First-principles data

MgCdS2 [C2/m] / r2SCAN shifted to the HSE06 gap / refractive index n (λ → ∞): 2.46 / electronic contribution to the dielectric constant: 6.06 / 589 nm refractive index: 2.59 / Δn (long-wavelength limit): 0.024 / birefringence Δn at 589 nm: 0.040 / direct optical absorption onset E<sub>onset</sub> at 1 μm⁻¹: 3.24 eV
rubidium indium aluminum bromide (RbInAl<sub>2</sub>Br<sub>8</sub>) [R-3, No. 148] / r2SCAN+rVV10 shifted to the HSE06 gap / refractive index n (λ → ∞): 1.83 / electronic contribution to the dielectric constant: 3.34 / 589 nm refractive index: 1.87 / Δn (long-wavelength limit): 0.010 / birefringence Δn at 589 nm: 0.012 / Abbe number: 24